- TiTaF (space group Cm): HSE06 computed band gap 0.00 eV
- LaCoAs (space group I4_1md): HISS computed band gap 0.00 eV
- KRhH2Cl8 (space group P-1): HSE06 computed band gap 0.75 eV
- Li2In2GeS6 (space group Cc), on the r2SCAN structure: r2SCAN with spin-orbit coupling computed band gap 2.48 eV [observed: band gap = 3.45 eV]
- Zr2TiO6 (space group P21/c): DD-RSH-CAM with spin-orbit coupling computed band gap 5.81 eV
- YAg(SeO4)2 (space group R-3): HSE06 computed band gap 4.72 eV
- La2Ir2Ge (space group C2/c): HSE06 computed band gap 0.00 eV
- B1 magnesium monoxide, +2% uniaxial strain along [001]: CAM-B3LYP computed band gap 9.79 eV [observed: unstrained MgO (Fm-3m): band gap = 7.8 eV (direct)]
- ordered Hf0.5Ti0.5SeTe (space group Pm), +1.5% biaxial strain in the (100) plane, other dimensions held: HISS (remark: doubtful) computed band gap 0.29 eV
- Ga2Si2O7 (space group C2/m): HSE06 computed band gap 5.74 eV
- Ba2In7Sn (space group P-4m2), -1.5% uniaxial strain along [110]: r2SCAN computed band gap 0.00 eV
- Cs2TmLuS4 (space group P-3m1): HSE06 (remark: 4f levels left out) computed band gap 3.05 eV